CuAu-ordered AlAs2Ga, (100)-plane biaxial strain: -1.5%
functional: optPBE-vdW
volume per atom: 23.4 Å3/atom